Computed values

| crystal | symmetry | theory | remark | result |
|---|---|---|---|---|
| monoclinic Sb₂O₂S | P2₁/m | r2SCAN+rVV10 | has imaginary modes | most imaginary phonon frequency -105 cm-1; highest phonon frequency 672 cm-1; highest longitudinal phonon frequency at gamma 659 cm-1 |
| TaVO4 | Cmmm | r2SCAN+U | has imaginary modes | most imaginary phonon frequency -33 cm-1; highest phonon frequency 819 cm-1 |
| tetragonal PZT 50/50 (Pb₂ZrTiO₆) | P4mm | r²SCAN | has imaginary modes | most imaginary phonon frequency -19 cm-1; highest phonon frequency 830 cm-1; highest longitudinal phonon frequency at gamma 830 cm-1 |
| trigonal AgSeF₆ | P312 | r²SCAN | has imaginary modes | most imaginary phonon frequency -86 cm-1 |
| triclinic BaCr(BO₃)₂ | P1̄ | r2SCAN+U | has imaginary modes | most imaginary phonon frequency -128 cm-1 |
| monoclinic Sr₂IrTaO₆ | C2/m | r²SCAN | has imaginary modes | most imaginary phonon frequency -48 cm-1; highest phonon frequency 860 cm-1 |
| LaBeH5 | Imm2 | r²SCAN | has imaginary modes | most imaginary phonon frequency -643 cm-1 |
| Ba3GeO5 | P-43m | r²SCAN | has imaginary modes | most imaginary phonon frequency -42 cm-1; highest phonon frequency 747 cm-1 |
| K3LaTe2O9 | P63/mmc | r²SCAN | has imaginary modes | most imaginary phonon frequency -35 cm-1; highest phonon frequency 828 cm-1 |
| trigonal Ba₂NiPtO₆ | P3̄m1 | r2SCAN+U | has imaginary modes | most imaginary phonon frequency -30 cm-1; highest phonon frequency 635 cm-1 |
| orthorhombic TlIn₃F₁₀ | Pmma | r²SCAN | has imaginary modes | most imaginary phonon frequency -22 cm-1; highest phonon frequency 591 cm-1; highest longitudinal phonon frequency at gamma 587 cm-1 |
| tetragonal RbCaFe₄As₄ | P4/mmm | r²SCAN | has imaginary modes | most imaginary phonon frequency -53 cm-1; highest phonon frequency 282 cm-1 |
| orthorhombic K₂AgTaS₄ | Fddd | r2SCAN+rVV10 | has imaginary modes | most imaginary phonon frequency -25 cm-1; highest phonon frequency 436 cm-1 |
| BaCo2(PO4)2 | P-3 | r2SCAN+U | has imaginary modes | most imaginary phonon frequency -19 cm-1; highest phonon frequency 1271 cm-1; highest longitudinal phonon frequency at gamma 1266 cm-1 |
| rhombohedral C₆H₁₄Cl₆N₂Pt | R3̄m | r2SCAN+rVV10 | has imaginary modes | most imaginary phonon frequency -19 cm-1; highest phonon frequency 3295 cm-1; highest longitudinal phonon frequency at gamma 3295 cm-1 |
| orthorhombic La₃MoO₇ | Pmn2₁ | r2SCAN+U | has imaginary modes | most imaginary phonon frequency -437 cm-1; highest phonon frequency 734 cm-1 |
| trigonal K₃DyV₂O₈ | P3̄m1 | r²SCAN | has imaginary modes | most imaginary phonon frequency -52 cm-1; highest phonon frequency 1011 cm-1; highest longitudinal phonon frequency at gamma 1011 cm-1 |
| orthorhombic BaGdO₃ | Imma | r²SCAN | has imaginary modes | most imaginary phonon frequency -24 cm-1 |
| orthorhombic CaNb₂F₁₁ | Ibam | r²SCAN | has imaginary modes | most imaginary phonon frequency -38 cm-1 |
| Bi2Sn5S8 | P-3m1 | r2SCAN+rVV10 | has imaginary modes | most imaginary phonon frequency -81 cm-1 |
| Bi3AsTe3S3 | R3m | r2SCAN+rVV10 | has imaginary modes | most imaginary phonon frequency -65 cm-1 |
| BiSbOS2 | P4/nmm | r2SCAN+rVV10 | has imaginary modes | most imaginary phonon frequency -156 cm-1; highest phonon frequency 527 cm-1; highest longitudinal phonon frequency at gamma 526 cm-1 |
| K3SiF7 | P4/mbm | r²SCAN | has imaginary modes | most imaginary phonon frequency -43 cm-1; highest phonon frequency 805 cm-1; highest longitudinal phonon frequency at gamma 800 cm-1 |
| triclinic V₃S₅ | P1̄ | r²SCAN | has imaginary modes | most imaginary phonon frequency -144 cm-1; highest phonon frequency 407 cm-1 |
| La2BiRhO6 | P21/c | r²SCAN | has imaginary modes | most imaginary phonon frequency -38 cm-1; highest phonon frequency 577 cm-1; highest longitudinal phonon frequency at gamma 573 cm-1 |
| cubic lead sulfide (PbS) | Pm3̄m | r²SCAN | has imaginary modes | most imaginary phonon frequency -151 cm-1 |